DFT results

compound	symmetry	case	method	remark	result
film of Zr2Si (101) on hexagonal BN (0001)	-	-	r²SCAN+rVV10	-	shortest interatomic distance across the interface 2.82 Å; potential step due to the interface dipole 0.927 eV
hexagonal Ca2NI	No. 194	under 0.5 GPa pressure	DFT-PBEsol	-	atomic volume 21.8 Å³/atom
monoclinic K3YPu2S6	No. 12	-	r²SCAN+rVV10	-	average K Bader charge 0.80 e; average Y Bader charge 2.03 e; average Pu Bader charge 1.83 e; average S Bader charge -1.35 e
Fe3Ag3O4	R-3m	-	DFT-r2SCAN	not the ground state	lowest q = 0 optical phonon frequency ν_opt (minus sign if imaginary) 30.76 cm^-1
tetragonal Ag3GeTe4	No. 121	-	Meep, on r²SCAN+rVV10	-	wire-grid polarizer extinction ratio at 248 nm 36.7 dB; transmission of the wire grid at 248 nm 43 %
triclinic C12H17NOZn	No. 2	-	r²SCAN+rVV10	-	occupation n_2p per N atom 3.7; occupied N 2p band center relative to the valence band maximum -4.23 eV; occupation n_1s per H atom 0.7; occupied H 1s band center relative to the valence band maximum -5.44 eV; occupation n_3d per Zn atom 9.9; occupied Zn 3d band center relative to the valence band maximum -5.27 eV
Sr2Pd4AlSn3	P-4m2	-	DFT-r2SCAN	metallic, and in good metals electrons carry most of the heat	ratio of bulk modulus to shear modulus 3.85; longitudinal sound velocity 3.91 km s⁻¹; S-wave velocity VS 1.72 km s⁻¹; average acoustic velocity 1.94 km s⁻¹; θD 205 K; amorphous limit of the lattice thermal conductivity 0.51 W/m-K
ZrCoRhSn	F-43m	-	r²SCAN + spin-orbit coupling	-	spin-only magnetisation 0.35 T
Ag0.733Cu1.267ZnSnS4	I-42m	random alloy	DFT-r2SCAN	-	average silver–sulfur nearest-neighbour (NN) separation 2.51 Å; average copper–sulfur nearest-neighbour (NN) separation 2.30 Å
monoclinic SrAgBiSe3	No. 11	-	r²SCAN and r²SCAN+rVV10	-	static dielectric constant κ 32.1
Sr2DyNbO6	P21/c	-	r²SCAN shifted to the HSE06 gap	-	long-wavelength refractive index 2.01; optical dielectric constant 4.04; n(589 nm) 2.05; optical anisotropy Δn in the long-wavelength limit 0.010; birefringence Δn at 589 nm 0.011; constringence 32
cubic ScNbZn4	No. 216	-	DFT-r2SCAN	-	mean Bader atomic volume of scandium 11.6 Å^3; mean Bader atomic volume of niobium 19.6 Å^3; mean Bader atomic volume of zinc 15.9 Å^3
BiAsTe3	P21/m	electrons	r²SCAN + spin-orbit coupling	The undoped crystal's own electrons and holes change the coefficient by 10 μV/K or more up to 10¹⁸ per cm³ at 300 K, up to 10¹⁹ at 600 K and up to 10²⁰ at 900 K, and the second set's often at heavier doping and lower temperature too. Those values hang on the gap, and on giving electrons and holes the same relaxation time. r2SCAN usually makes a gap too narrow. HSE06 gives these bands a gap of 0.40 eV	thermopower at 600 K for a doping level of 1e+18 cm⁻³ -91 μV/K; thermopower at 600 K for a doping level of 1e+19 cm⁻³ -201 μV/K; thermopower at 600 K for a doping level of 1e+20 cm⁻³ -192 μV/K; thermopower at 600 K for a doping level of 1e+21 cm⁻³ -47 μV/K
monoclinic Au5Ge2Sb2	No. 12	-	DFT-r2SCAN	-	average Au Bader charge -0.43 e; average Ge Bader charge 0.59 e; average Sb Bader charge 0.49 e
CrB-type NiB	-	uniaxial [010] strain of -4.5%	DFT-PBEsol	-	lowest q = 0 optical phonon frequency ν_opt (minus sign if imaginary) 224.1 cm^-1
tetragonal AgZnAsO4	No. 82	under biaxial strain of +0.75% in the (001) plane	DFT-PBEsol	without LO-TO splitting	highest phonon wavenumber at q = 0 (without LO–TO splitting) 789 cm^-1